First-principles data

Task: estimate the r²SCAN+rVV10 result for GeSi2As3 (#12).
Answer: volume of the unit cell 555.8 Å³ and number of atoms in the cell 24

Q: What does LDA give for L12 Ir3V?
A: The volume of the unit cell (4 atoms) is 53.46 Å³.

Q: What does r2SCAN give for PdLiNaSe2 (#36)?
A: The volume of the unit cell is 425.0 Å³ and the number of formula units Z is 4.

Task: estimate the PBEsol result for Ge2STe (#160).
Answer: volume of the unit cell (hexagonal axes, 12 atoms) 268.9 Å³ and volume per atom 22.41 Å³

Task: estimate the PBE result for InNi2Sb (#31).
Answer: volume of the unit cell (8 atoms) 136.3 Å³ and volume per atom 17.04 Å³

Task: estimate the PBE result for PtZrGe (#216).
Answer: volume of the unit cell (12 atoms) 237.9 Å³

Q: What does r²SCAN+rVV10 give for Nd18K2Te21 (#147)?
A: The volume of the unit cell (41 atoms) is 1348 Å³.

Task: estimate the MS-B86bl result for CrB-type niobium monoboride (#63).
Answer: volume of the unit cell 91.06 Å³ and number of atoms in the cell 8

Task: estimate the LDA result for B2 lithium auride.
Answer: volume of the unit cell 27.88 Å³ and number of formula units Z 1

Q: What does PBEsol give for MnPd5Ni6 (Pmm2)?
A: The volume of the unit cell is 150.0 Å³ and the number of atoms in the cell is 12.

Task: estimate the PBE result for Co3Mn3C8 (#166).
Answer: volume of the unit cell (hexagonal axes, 42 atoms) 383.9 Å³ and volume per atom 9.141 Å³

Task: estimate the r2SCAN result for CrMn7BeAl3B8 (Pmm2).
Answer: volume of the unit cell 186.6 Å³ and number of formula units Z 1

Task: estimate the PBEsol result for Ge3Si (P3m1).
Answer: volume of the unit cell 87.92 Å³ and number of formula units Z 1

Task: estimate the PET-OMat-S (machine-learned potential) result for Fe5AlSi4 (P4/mmm).
Answer: volume of the unit cell (10 atoms) 106.9 Å³

Q: What does r2SCAN give for MoZnCa2N4 (#31)?
A: The volume of the unit cell (Z = 2) is 240.3 Å³.

Task: estimate the Stillinger-Weber (force field) result for Cd3SeTe2 (#8).
Answer: volume of the unit cell 381.1 Å³ and number of formula units Z 2

Task: estimate the MACE-MPA-0+D3(BJ) (machine-learned potential) result for cristobalite-type boron orthophosphate (#82).
Answer: volume of the unit cell 127.2 Å³, number of formula units Z 2 and volume per atom 10.60 Å³

Task: estimate the r2SCAN result for CoNbGe (#62).
Answer: volume of the unit cell 167.2 Å³ and number of atoms in the cell 12

Task: estimate the PET-MAD-S 1.6+D3(BJ) (machine-learned potential) result for Hf5SSe9 (Cm).
Answer: volume of the unit cell 745.8 Å³, number of atoms in the cell 30 and volume per atom 24.86 Å³

Task: estimate the PBEsol result for GaInSSe2 (#9).
Answer: volume of the unit cell 599.6 Å³ and number of atoms in the cell 20

Q: What does r2SCAN give for Al6AgO9 (#10)?
A: The volume of the unit cell (Z = 2) is 344.3 Å³.

Q: What does HISS give for AlLi2BSe4 (#82)?
A: The volume of the unit cell (16 atoms) is 324.0 Å³.

Task: estimate the PBEsol result for Pb2Y5O12 (#12).
Answer: volume of the unit cell (38 atoms) 532.7 Å³ and volume per atom 14.02 Å³

Q: What does PBEsol give for Al5GaAs6 (#6)?
A: The volume of the unit cell is 274.7 Å³ and the number of atoms in the cell is 12.

Q: What does r2SCAN give for In4BSb2As3 (#160)?
A: The volume of the unit cell (hexagonal axes, Z = 3) is 848.1 Å³ and the volume per atom is 28.27 Å³.

Task: estimate the PBEsol result for CdBeSeTe (#25).
Answer: volume of the unit cell (Z = 1) 98.93 Å³

Q: What does RPBE give for Heusler Rh2MnGe (Fm-3m)?
A: The volume of the unit cell is 228.2 Å³ and the number of atoms in the cell is 16.

Task: estimate the r2SCAN result for Ni2ScSi3 (#139).
Answer: volume of the unit cell (24 atoms) 336.7 Å³

Q: What does PBEsol give for Pb2HfBaO6 (#99)?
A: The volume of the unit cell is 148.8 Å³, the number of atoms in the cell is 10 and the volume per atom is 14.88 Å³.

Q: What does r2SCAN give for LuNiGe3 (Cmmm)?
A: The volume of the unit cell (20 atoms) is 346.4 Å³.

Task: estimate the r²SCAN+D3(BJ) result for Bi2SbGaSe6 (#160).
Answer: volume of the unit cell (hexagonal axes) 799.4 Å³ and number of formula units Z 3

Task: estimate the HSE06 result for YKTe4 (#125).
Answer: volume of the unit cell 412.2 Å³, number of formula units Z 2 and volume per atom 34.35 Å³